DFT results

When CsSrVO4 (P21/m, no. 11) is calculated with r2SCAN shifted to the HSE06 gap, the refractive index at 589 nm (along b) is 1.76, the refractive index at 589 nm (perpendicular to the ab plane) is 1.78 and the refractive index at 589 nm (along a) is 1.82.
When Fr2NbF6 (C2/m, no. 12) is calculated with r2SCAN shifted to the HSE06 gap, the refractive index at 589 nm (nearly perpendicular to the ab plane) is 1.57, the refractive index at 589 nm (along b) is 1.59 and the refractive index at 589 nm (at 7° from a) is 1.60.
When NiGa2GeO6 (C2/c, no. 15) is calculated with r2SCAN+U shifted to the HSE06 gap, the refractive index at 589 nm (at 11° from a) is 1.92, the refractive index at 589 nm (along b) is 1.94 and the refractive index at 589 nm (at 19° from c) is 1.95.
When Fe21O23 (P1, no. 1) is calculated with r2SCAN+U shifted to the HSE06 gap, the refractive index at 589 nm (at 34° from c) is 2.34, the refractive index at 589 nm (at 27° from b) is 2.36 and the refractive index at 589 nm (at 56° from a) is 2.53.
When K2BaPu2O7 (I4/mmm, no. 139) is calculated with r2SCAN shifted to the HSE06 gap, the refractive index at 589 nm (across c) is 2.14 and the refractive index at 589 nm (along c) is 2.11.
We ran r2SCAN shifted to the HSE06 gap on Ba4Ta2O9 (C2/c) and found that its refractive index at 589 nm (nearly perpendicular to the ab plane) is 1.99, its refractive index at 589 nm (at 8° from a) is 2.02 and its refractive index at 589 nm (along b) is 2.03.
When NbSeS (R3m, no. 160) is calculated with r2SCAN+rVV10 shifted to the HSE06 gap, the refractive index at 589 nm (across c) is 3.11 and the refractive index at 589 nm (along c) is 2.78.
When LiLaZn2H8 (P-3, no. 147) is calculated with r2SCAN shifted to the HSE06 gap, the refractive index at 589 nm (across c) is 2.28 and the refractive index at 589 nm (along c) is 2.19.
When CsKZrS3 (C2/c) is calculated with r2SCAN+rVV10 shifted to the HSE06 gap, the refractive index at 589 nm (nearly perpendicular to the bc plane) is 2.09, the refractive index at 589 nm (along b) is 2.26 and the refractive index at 589 nm (at 5° from c) is 2.30.
We ran r2SCAN+rVV10 shifted to the HSE06 gap on TlIrCl6 (R-3m, no. 166) and found that its refractive index at 589 nm (across c) is 2.03 and its refractive index at 589 nm (along c) is 3.95.
We ran r2SCAN+U+rVV10 shifted to the HSE06 gap on MnCl3 (manganese(III) chloride) (P-1, no. 2) and found that its refractive index at 589 nm (at 65° from b) is 1.89, its refractive index at 589 nm (at 24° from c) is 2.48 and its refractive index at 589 nm (at 29° from b) is 2.65.
We ran r2SCAN+U+rVV10 shifted to the HSE06 gap on CrTiBr6 (C2/c) and found that its refractive index at 589 nm (along c) is 2.20, its refractive index at 589 nm (along b) is 2.34 and its refractive index at 589 nm (along a) is 2.35.
When α-gadolinium metaborate is calculated with r2SCAN shifted to the HSE06 gap, the refractive index at 589 nm (at 14° from c) is 1.66, the refractive index at 589 nm (at 50° from a) is 1.71 and the refractive index at 589 nm (along b) is 1.72.
When FeSn(PO4)2 (P21/m, no. 11) is calculated with r2SCAN+U shifted to the HSE06 gap, the refractive index at 589 nm (along b) is 1.75, the refractive index at 589 nm (at 40° from c) is 1.76 and the refractive index at 589 nm (at 39° from a) is 1.78.
When C14H18Br4GeN2 (C2/m, no. 12) is calculated with r2SCAN+rVV10 shifted to the HSE06 gap, the refractive index at 589 nm (along b) is 1.77, the refractive index at 589 nm (along a) is 1.91 and the refractive index at 589 nm (perpendicular to the ab plane) is 1.97.
When Sb2Te3 (antimony telluride) (C2/m, no. 12) is calculated with r2SCAN+rVV10 shifted to the HSE06 gap, the refractive index at 589 nm (along b) is 5.36, the refractive index at 589 nm (at 30° from a) is 3.38 and the refractive index at 589 nm (at 35° from c) is 6.55. When Sb2Te3 (trigonal, R-3m) is measured, the refractive index is 9.
When CaTi2O5 (Cmcm, no. 63) is calculated with r2SCAN shifted to the HSE06 gap, the refractive index at 589 nm (along a) is 2.17, the refractive index at 589 nm (along b) is 2.17 and the refractive index at 589 nm (along c) is 2.11.
We ran r2SCAN+U shifted to the HSE06 gap on Mn5Si3O12 (I41/a, no. 88) and found that its refractive index at 589 nm (across c) is 1.97 and its refractive index at 589 nm (along c) is 1.95.
We ran r2SCAN+rVV10 shifted to the HSE06 gap on CsTcH2Br8 (P-1, no. 2) and found that its refractive index at 589 nm (at 34° from a) is 2.19, its refractive index at 589 nm (nearly perpendicular to the ac plane) is 2.24 and its refractive index at 589 nm (at 49° from c) is 2.74.
When Pb5Ge3O11 (lead germanate) (P-6, no. 174) is calculated with r2SCAN shifted to the HSE06 gap, the refractive index at 589 nm (across c) is 2.12 and the refractive index at 589 nm (along c) is 2.14. Experiment gives Pb5Ge3O11 (P3) a refractive index of 2.116 (single crystal, at 633 nm, in the basal plane) and a refractive index of 2.142 (mean index).
When Gd6RhCl10 (P-1, no. 2) is calculated with r2SCAN+rVV10 shifted to the HSE06 gap, the refractive index at 589 nm (at 32° from a) is 1.60, the refractive index at 589 nm (nearly perpendicular to the ab plane) is 1.91 and the refractive index at 589 nm (at 27° from b) is 2.25.
When K2HgBr4 (Pbam) is calculated with r2SCAN+rVV10 shifted to the HSE06 gap, the refractive index at 589 nm (along a) is 1.88, the refractive index at 589 nm (along b) is 1.99 and the refractive index at 589 nm (along c) is 1.91.
When TlRhF4 (C2/c, no. 15) is calculated with r2SCAN shifted to the HSE06 gap, the refractive index at 589 nm (perpendicular to the bc plane) is 1.96, the refractive index at 589 nm (along c) is 2.13 and the refractive index at 589 nm (along b) is 2.15.
We ran r2SCAN shifted to the HSE06 gap on RbCuTiS3 (P21/m, no. 11) and found that its refractive index at 589 nm (at 26° from a) is 2.66, its refractive index at 589 nm (along b) is 3.40 and its refractive index at 589 nm (at 50° from c) is 3.91.